With DFT (r2SCAN), we obtain for α-FeSi2 on InGaP2(110) an energy per unit interface area of 1.60 J m-2.